Computed values

HSE06+BSE predicts that O1-NiO2 (#164) (+3% uniaxial strain along [0001]) has a photon energy of the first optically allowed exciton resonance of 2.789 eV. HSE06+BSE gives OsO4 (osmium oxide) (#121) (at 2 GPa) a photon energy of the first optically allowed exciton resonance of 2.991 eV. HSE06+BSE gives NiN4H6O4 (#12) (at 2 GPa) a photon energy of the first optically allowed exciton resonance of 2.430 eV. HSE06+BSE gives PtPdSe2O6 (#2) a photon energy of the first optically allowed exciton resonance of 2.342 eV. HSE06+BSE gives SrNiSeO6 (P312) (at 4 GPa) a photon energy of the first optically allowed exciton resonance of 2.281 eV.